Simulation summary

SrCrF6 (C2/m, no. 12)
functional: r2SCAN+U
absolute value of eQV_zz/h at the chromium nucleus: 39.6 MHz
highest nuclear quadrupole resonance frequency of chromium: 20.1 MHz